DFT results

GGA-PBEsol run on Sc2Sb4O8BrCl (space group I4/mmm) finished: volume of the unit cell = 468.4 Å³, number of formula units Z = 2
GGA-PBEsol run on CdZnSiO4 (space group P2/m) finished: volume of the conventional unit cell = 140.1 Å³, number of atoms in the cell = 14, volume per atom = 10.01 Å³